Computed values

r2SCAN+rVV10 gives a-HfO2-SiO2 (37 mol% SiO2, balance HfO2) (remark: a learned potential made the glass) a mean Born charge (Hf) of 4.78 e, a mean Born charge (O) of -2.16 e and a mean Born charge (Si) of 3.53 e.
r2SCAN+rVV10 gives amorphous Si51B25Zn24 oxide (remark: a learned potential made the glass; the cells have voids) a mean Born charge (B) of 2.20 e, a mean Born charge (O) of -1.63 e, a mean Born charge (Si) of 3.24 e and a mean Born charge (Zn) of 1.96 e.
r2SCAN+rVV10 predicts that a-Si0.72Ca0.28O1.01N0.47 (remark: a learned potential made the glass) has a mean Born charge (Ca) of 2.38 e, a mean Born charge (N) of -2.16 e, a mean Born charge (O) of -1.86 e and a mean Born charge (Si) of 3.10 e.
r2SCAN+rVV10 gives a-B0.6H0.4 (1.435 g/cm3) (remark: a learned potential made the glass) a mean Born charge (B) of 0.12 e and a mean Born charge (H) of -0.17 e.
r2SCAN+rVV10 predicts that amorphous B48Al29P14Si9 oxide (remark: a learned potential made the glass) has a mean Born charge (Al) of 2.76 e, a mean Born charge (B) of 2.18 e, a mean Born charge (O) of -1.57 e, a mean Born charge (P) of 3.52 e and a mean Born charge (Si) of 3.19 e.
r2SCAN+rVV10 gives a-Ge44S23Te22Se11 (remark: a learned potential made the glass) a mean Born charge (Ge) of 2.25 e, a mean Born charge (S) of -2.01 e, a mean Born charge (Se) of -1.87 e and a mean Born charge (Te) of -1.54 e.
r2SCAN+rVV10 predicts that a-SiO2-Al2O3-ZrO2 (molar ratio 76.7:11.1:12.2) (remark: a learned potential made the glass) has a mean Born charge (Al) of 2.67 e, a mean Born charge (O) of -1.73 e, a mean Born charge (Si) of 3.30 e and a mean Born charge (Zr) of 4.25 e.